Computed values

Compound & Symmetry & System & Functional & Remark & Result & lab value \\
\hline
rhombohedral Sr6YGa(BO3)6 & R-3 & - & r2SCAN meta-GGA & - & V/N 12.2 Å³ per atom & - \\
tetragonal Ba2Pd3PtIn4 & P-4m2 & - & r2SCAN meta-GGA & - & electronic density of states at the Fermi level N(EF) 0.53 per eV per atom & - \\
tetragonal In2TeSe4 & I4/m & - & r2SCAN meta-GGA & - & theoretical bandgap 1.66 eV & - \\
monoclinic NaLiCoO3 & C2/c & - & r2SCAN meta-GGA & - & mean Co spin magnetic moment including the spin polarization it induces 2.95 μB & - \\
orthorhombic CdSnO3 & Cmcm & - & r2SCAN+rVV10 & - & formation energy -1.65 eV atom⁻¹ & - \\
ICl & P21/c & - & vdW-DF3-opt2 & - & formation energy -0.26 eV atom⁻¹ & formation enthalpy -8.4 kcal/mol (298 K) \\
orthorhombic NbPS & Immm & (011)-oriented surface & r2SCAN+rVV10 & - & work function 5.35 eV & - \\
rhombohedral GaSb & R-3m & - & DFT (PBEsol) & - & density of states within about 0.2 eV of the Fermi energy 0.045 states/eV per atom & - \\
triclinic In5SnSb3Te & P1 & conduction-band electrons & r2SCAN + spin-orbit coupling & The undoped crystal's own electrons and holes change the coefficient by 10 μV/K or more up to 10¹⁸ per cm³ at 600 K and up to 10¹⁹ at 900 K, and the second set's often at heavier doping and lower temperature too. Those values hang on the gap, and on giving electrons and holes the same relaxation time. r2SCAN usually makes a gap too narrow. HSE06 gives these bands a gap of 0.12 eV & S (900 K, doping 1e+18 cm⁻³) -83 μV/K; S (900 K, doping 1e+19 cm⁻³) -129 μV/K & - \\
MgTi2Ir2 & - & (101) thin film, ca. 11 Å thick, in the ordered crystal's own setting & HSE03 & - & work function 3.76 eV & - \\
hexagonal Mn2N & P63/mmc & - & r2SCAN meta-GGA & without LO-TO splitting & highest phonon wavenumber at q = 0 (without LO–TO splitting) 580 cm^-1 & - \\
tetragonal MgZrWO6 & P42nm & - & r2SCAN meta-GGA & signs depend on the cell's orientation & EO coefficient r33 -8.56 pm/V; EO coefficient r51 2.28 pm/V; EO coefficient r13 2.10 pm/V & - \\
Sr in Ag & - & - & r2SCAN meta-GGA & - & SFE change per unit solute content -1.800 mJ/m² per at.%; γSF of the pure metal 18.212 mJ/m²; ΔV per solute atom 18.177 Å3 & - \\
tetragonal MgHfN2 & I41/amd & (101)-oriented surface, top layer MgN, then HfN, from the bulk band edges & HSE06 hybrid DFT & - & E_vac − E_CBM 2.84 eV & - \\
rhombohedral PbCeBr6 & R-3 & - & r2SCAN+rVV10 & - & formation energy -1.47 eV atom⁻¹ & - \\
monoclinic HgZn2Se3 & Cc & - & HSE06 + spin-orbit coupling & - & 900 K thermoelectric power (TEP) without doping -530 μV/K & - \\